DFT results

GeAsSe [Pnna], N on Se's site by r2SCAN+rVV10 with HSE06 band edges => zero-phonon line for electron capture in charge state 0 1.51 eV, reorganisation energy λ for electron capture by a centre of charge 0 0.28 eV, mean phonon energy ħω for electron capture at q = 0 30 meV, lower limit of the Huang-Rhys parameter for electron capture at q = 0 9.4, classical barrier height Eb for radiationless electron capture at defect charge 0 1.32 eV, luminescence band maximum for radiative capture of an electron by the defect with charge 0 1.22 eV
B-ditantalum pentoxide [C2/c], aluminum at an interstitial site (Al_i) by DD-RSH-CAM => ZPL (h⁺ capture at q = +2) 4.72 eV, Franck–Condon relaxation energy on hole trapping by the +2 charge state 1.02 eV, ⟨ħω⟩ (h⁺ capture, initial q = +2) 88 meV, lower bound on the Huang–Rhys factor S for hole capture in charge state +2 11.7, classical barrier ΔEb for non-radiative hole capture in the +2 charge state 3.35 eV, PL peak position for radiative hole capture by the +2 charge state 3.70 eV
Sr3Ga3SbSi2O14 [P321], tungsten-for-antimony substitution (W_Sb) by r2SCAN with HSE06 band edges => ZPL (h⁺ capture at q = 0) 4.21 eV, Franck–Condon relaxation energy on hole trapping by the 0 charge state 1.16 eV, ⟨ħω⟩ (h⁺ capture, initial q = 0) 77 meV, lower bound on the Huang–Rhys factor S for hole capture in charge state 0 15.1, PL peak position for radiative hole capture by the 0 charge state 3.05 eV
ilmenite-type LiNbO3 [R-3], F on O's site by r2SCAN with HSE06 band edges => ZPL (h⁺ capture at q = 0) 4.07 eV, Franck–Condon relaxation energy on hole trapping by the 0 charge state 1.26 eV, ⟨ħω⟩ (h⁺ capture, initial q = 0) 64 meV, lower bound on the Huang–Rhys factor S for hole capture in charge state 0 19.6, PL peak position for radiative hole capture by the 0 charge state 2.81 eV
stannic fluoride [I4/mmm], nickel-for-tin substitution (Ni_Sn) by r2SCAN+rVV10 with HSE06 band edges => zero-phonon line for electron capture in charge state 0 3.44 eV, reorganisation energy λ for electron capture by a centre of charge 0 0.87 eV, mean phonon energy ħω for electron capture at q = 0 64 meV, lower limit of the Huang-Rhys parameter for electron capture at q = 0 13.7, classical barrier height Eb for radiationless electron capture at defect charge 0 1.89 eV, luminescence band maximum for radiative capture of an electron by the defect with charge 0 2.57 eV
Ga2TeS4 [I4/m], fluorine-for-sulfur substitution (F_S) by r2SCAN+rVV10 with HSE06 band edges (remark: further charges may be stable) => ZPL (h⁺ capture at q = 0) 1.51 eV, ⟨ħω⟩ (h⁺ capture, initial q = 0) 22 meV, classical barrier ΔEb for non-radiative hole capture in the 0 charge state 0.08 eV
Tb3WO6(BO3) [P63], magnesium-for-terbium substitution (Mg_Tb) by r2SCAN with HSE06 band edges (remark: further charges may be stable) => zero-phonon line for electron capture in charge state 0 3.64 eV, reorganisation energy λ for electron capture by a centre of charge 0 1.29 eV, mean phonon energy ħω for electron capture at q = 0 76 meV, classical barrier height Eb for radiationless electron capture at defect charge 0 1.07 eV, luminescence band maximum for radiative capture of an electron by the defect with charge 0 2.35 eV, emission bandwidth at 300 K for electron capture by a center of charge 0 0.78 eV
hafnium iodide [C2/c], niobium-for-hafnium substitution (Nb_Hf) by r2SCAN+rVV10 with HSE06 band edges (remark: further charges may be stable) => zero-phonon line for electron capture in charge state +1 1.91 eV, reorganisation energy λ for electron capture by a centre of charge +1 0.19 eV, mean phonon energy ħω for electron capture at q = +1 19 meV, lower limit of the Huang-Rhys parameter for electron capture at q = +1 10.3, classical barrier height Eb for radiationless electron capture at defect charge +1 3.83 eV, luminescence band maximum for radiative capture of an electron by the defect with charge +1 1.71 eV
Cu2ZnSiTe2S2 [C2], tellurium monovacancy (V_Te) by r2SCAN with HSE06 band edges => zero-phonon line for electron capture in charge state +2 1.23 eV, reorganisation energy λ for electron capture by a centre of charge +2 0.25 eV, mean phonon energy ħω for electron capture at q = +2 28 meV, lower limit of the Huang-Rhys parameter for electron capture at q = +2 9.0, classical barrier height Eb for radiationless electron capture at defect charge +2 0.97 eV, luminescence band maximum for radiative capture of an electron by the defect with charge +2 0.98 eV
Ag2SnTeSe2 [Cmc21], antimony-for-tin substitution (Sb_Sn) by r2SCAN+rVV10 with HSE06 band edges => zero-phonon line for electron capture in charge state +1 0.42 eV, reorganisation energy λ for electron capture by a centre of charge +1 0.18 eV, mean phonon energy ħω for electron capture at q = +1 17 meV, lower limit of the Huang-Rhys parameter for electron capture at q = +1 10.4, classical barrier height Eb for radiationless electron capture at defect charge +1 0.08 eV, luminescence band maximum for radiative capture of an electron by the defect with charge +1 0.24 eV
lead(II) zirconate [Pbam], zirconium monovacancy (V_Zr) by r2SCAN with HSE06 band edges (remark: further charges may be stable; The perfect crystal gains by a distortion that a defect or a carrier set off in another calculation, so it is probably unstable at 0 K, and these numbers are for the undistorted form) => zero-phonon line for electron capture in charge state +4 3.23 eV, mean phonon energy ħω for electron capture at q = +4 33 meV, emission bandwidth at 300 K for electron capture by a center of charge +4 0.69 eV
monoclinic wolframite scandium orthoniobate, niobium monovacancy (V_Nb) by r2SCAN with HSE06 band edges (remark: further charges may be stable) => ZPL (h⁺ capture at q = -2) 2.59 eV, ⟨ħω⟩ (h⁺ capture, initial q = -2) 21 meV
Ba3(VO)2(PO4)4 [P-1], oxygen self-interstitial (O_i) by r2SCAN with HSE06 band edges => zero-phonon line for electron capture in charge state +1 1.83 eV, classical barrier height Eb for radiationless electron capture at defect charge +1 0.04 eV
ilmenite TiSnO3, oxygen self-interstitial (O_i) by r2SCAN+rVV10 with HSE06 band edges (remark: further charges may be stable) => ZPL (h⁺ capture at q = -1) 1.12 eV, Franck–Condon relaxation energy on hole trapping by the -1 charge state 0.97 eV, ⟨ħω⟩ (h⁺ capture, initial q = -1) 41 meV, lower bound on the Huang–Rhys factor S for hole capture in charge state -1 23.6, classical barrier ΔEb for non-radiative hole capture in the -1 charge state 0.01 eV
Mg4SnSe6 (magnesium tin selenide) [Cc], magnesium monovacancy (V_Mg), on the 4a site, fractional coordinates 0.15, 0.38, 0.48 by r2SCAN+rVV10 with HSE06 band edges (remark: further charges may be stable) => zero-phonon line for electron capture in charge state -1 1.25 eV, reorganisation energy λ for electron capture by a centre of charge -1 0.91 eV, mean phonon energy ħω for electron capture at q = -1 22 meV, lower limit of the Huang-Rhys parameter for electron capture at q = -1 41.6, classical barrier height Eb for radiationless electron capture at defect charge -1 0.03 eV
Aurivillius-phase strontium bismuth tantalum oxide [Cmc21], lithium-for-strontium substitution (Li_Sr) by DD-RSH-CAM => zero-phonon line for electron capture in charge state 0 3.31 eV, reorganisation energy λ for electron capture by a centre of charge 0 1.45 eV, mean phonon energy ħω for electron capture at q = 0 54 meV, lower limit of the Huang-Rhys parameter for electron capture at q = 0 26.7, classical barrier height Eb for radiationless electron capture at defect charge 0 0.60 eV, luminescence band maximum for radiative capture of an electron by the defect with charge 0 1.86 eV
B4C [Cm], S on C's site, site 2a at 0.2 0 0.99 by r2SCAN with HSE06 band edges => ZPL (h⁺ capture at q = +1) 2.18 eV, Franck–Condon relaxation energy on hole trapping by the +1 charge state 0.37 eV, ⟨ħω⟩ (h⁺ capture, initial q = +1) 75 meV, lower bound on the Huang–Rhys factor S for hole capture in charge state +1 5.0, classical barrier ΔEb for non-radiative hole capture in the +1 charge state 2.17 eV, PL peak position for radiative hole capture by the +1 charge state 1.80 eV
ScSe2 (scandium selenide) [C2/m], arsenic-for-selenium substitution (As_Se), 4i position, fractional coordinates 0.46, 0, 0.79 by r2SCAN with HSE06 band edges => ZPL (h⁺ capture at q = -1) 0.60 eV, Franck–Condon relaxation energy on hole trapping by the -1 charge state 0.68 eV, ⟨ħω⟩ (h⁺ capture, initial q = -1) 11 meV, lower bound on the Huang–Rhys factor S for hole capture in charge state -1 59.6, classical barrier ΔEb for non-radiative hole capture in the -1 charge state 0.00 eV
beta-platinic oxide [Pnnm], copper at an interstitial site (Cu_i) by r2SCAN with HSE06 band edges => ZPL (h⁺ capture at q = +1) 1.05 eV, Franck–Condon relaxation energy on hole trapping by the +1 charge state 0.10 eV, ⟨ħω⟩ (h⁺ capture, initial q = +1) 49 meV, PL peak position for radiative hole capture by the +1 charge state 0.95 eV
CuScSb2S5 [Cmc21], Sb on Sc's site by r2SCAN+rVV10 with HSE06 band edges (remark: further charges may be stable) => zero-phonon line for electron capture in charge state +2 1.26 eV, reorganisation energy λ for electron capture by a centre of charge +2 0.31 eV, mean phonon energy ħω for electron capture at q = +2 32 meV, lower limit of the Huang-Rhys parameter for electron capture at q = +2 9.7, classical barrier height Eb for radiationless electron capture at defect charge +2 0.74 eV, luminescence band maximum for radiative capture of an electron by the defect with charge +2 0.95 eV
MgZrN2 (magnesium zirconium nitride) [I41/amd], magnesium monovacancy (V_Mg) by r2SCAN with HSE06 band edges => ZPL (h⁺ capture at q = +3) 0.83 eV, classical barrier ΔEb for non-radiative hole capture in the +3 charge state 0.00 eV
K2NiF4-type calcium orthosilicate, nitrogen-for-oxygen substitution (N_O), 4c position, (x, y, z) = (0, 0.5, 0) by r2SCAN with HSE06 band edges => zero-phonon line for electron capture in charge state 0 3.84 eV
BaB2Se4 [Cccm], selenium self-interstitial (Se_i) by r2SCAN+rVV10 with HSE06 band edges => zero-phonon line for electron capture in charge state +2 1.79 eV, reorganisation energy λ for electron capture by a centre of charge +2 0.64 eV, mean phonon energy ħω for electron capture at q = +2 24 meV, lower limit of the Huang-Rhys parameter for electron capture at q = +2 26.4, classical barrier height Eb for radiationless electron capture at defect charge +2 0.51 eV, luminescence band maximum for radiative capture of an electron by the defect with charge +2 1.15 eV
dimagnesium tricarbide [C2/m], carbon monovacancy (V_C), on the 2a site, fractional coordinates 0, 0, 0 by r2SCAN with HSE06 band edges (remark: further charges may be stable) => ZPL (h⁺ capture at q = +1) 1.44 eV, Franck–Condon relaxation energy on hole trapping by the +1 charge state 0.67 eV, ⟨ħω⟩ (h⁺ capture, initial q = +1) 79 meV, lower bound on the Huang–Rhys factor S for hole capture in charge state +1 8.4, classical barrier ΔEb for non-radiative hole capture in the +1 charge state 0.22 eV, PL peak position for radiative hole capture by the +1 charge state 0.77 eV
Ca2ZrTiSi2O10 [P-1], lanthanum-for-calcium substitution (La_Ca) by r2SCAN with HSE06 band edges (remark: further charges may be stable) => ZPL (h⁺ capture at q = 0) 3.83 eV, Franck–Condon relaxation energy on hole trapping by the 0 charge state 0.97 eV, ⟨ħω⟩ (h⁺ capture, initial q = 0) 85 meV, lower bound on the Huang–Rhys factor S for hole capture in charge state 0 11.5, classical barrier ΔEb for non-radiative hole capture in the 0 charge state 2.10 eV, PL peak position for radiative hole capture by the 0 charge state 2.86 eV
ordered W0.5Mo0.5S2 [P-3m1], sulfur antisite on the molybdenum site (S_Mo) by r2SCAN+rVV10 with HSE06 band edges (remark: further charges may be stable) => ZPL (h⁺ capture at q = -1) 0.70 eV, Franck–Condon relaxation energy on hole trapping by the -1 charge state 0.03 eV, PL peak position for radiative hole capture by the -1 charge state 0.66 eV, spectral width of the emission at T = 300 K (h⁺ capture, initial q = -1) 0.10 eV
ordered SrSe0.2S0.8 [C2/m], nitrogen-for-sulfur substitution (N_S), 4i position, fractional coordinates 0.2, 0, 0.3 by r2SCAN+rVV10 with HSE06 band edges (remark: further charges may be stable) => ZPL (h⁺ capture at q = -1) 1.65 eV, Franck–Condon relaxation energy on hole trapping by the -1 charge state 0.73 eV, ⟨ħω⟩ (h⁺ capture, initial q = -1) 21 meV, lower bound on the Huang–Rhys factor S for hole capture in charge state -1 34.9, classical barrier ΔEb for non-radiative hole capture in the -1 charge state 0.29 eV, PL peak position for radiative hole capture by the -1 charge state 0.92 eV
CaY2ZrO6 (calcium yttrium zirconium oxide) [R3], yttrium antisite on the zirconium site (Y_Zr) by r2SCAN with HSE06 band edges (remark: further charges may be stable) => zero-phonon line for electron capture in charge state 0 5.03 eV, reorganisation energy λ for electron capture by a centre of charge 0 1.18 eV, mean phonon energy ħω for electron capture at q = 0 53 meV, lower limit of the Huang-Rhys parameter for electron capture at q = 0 22.4, classical barrier height Eb for radiationless electron capture at defect charge 0 3.14 eV, luminescence band maximum for radiative capture of an electron by the defect with charge 0 3.85 eV
CsAs2Se3 [Pnma], As vacancy, site 4c at 0.49 0.25 0.78 by r2SCAN+rVV10 with HSE06 band edges => ZPL (h⁺ capture at q = -3) 1.34 eV, Franck–Condon relaxation energy on hole trapping by the -3 charge state 0.53 eV, ⟨ħω⟩ (h⁺ capture, initial q = -3) 8 meV, lower bound on the Huang–Rhys factor S for hole capture in charge state -3 65.7, classical barrier ΔEb for non-radiative hole capture in the -3 charge state 0.31 eV, PL peak position for radiative hole capture by the -3 charge state 0.81 eV
Ba3P2Se8 [P21/c], As on Se's site, site 4e at 0.12 0.55 0.15 by r2SCAN+rVV10 with HSE06 band edges => zero-phonon line for electron capture in charge state 0 1.16 eV, reorganisation energy λ for electron capture by a centre of charge 0 0.42 eV, mean phonon energy ħω for electron capture at q = 0 23 meV, lower limit of the Huang-Rhys parameter for electron capture at q = 0 18.5, classical barrier height Eb for radiationless electron capture at defect charge 0 0.32 eV, luminescence band maximum for radiative capture of an electron by the defect with charge 0 0.74 eV
orthorhombic lanthanum indium oxide, cobalt-for-indium substitution (Co_In) by r2SCAN with HSE06 band edges => zero-phonon line for electron capture in charge state +1 2.81 eV
Ba2TiO4 [P21/c], Cr on Ti's site by HSE06 (remark: further charges may be stable) => zero-phonon line for electron capture in charge state +1 3.35 eV, reorganisation energy λ for electron capture by a centre of charge +1 1.12 eV, mean phonon energy ħω for electron capture at q = +1 91 meV, lower limit of the Huang-Rhys parameter for electron capture at q = +1 12.4, classical barrier height Eb for radiationless electron capture at defect charge +1 1.10 eV, luminescence band maximum for radiative capture of an electron by the defect with charge +1 2.23 eV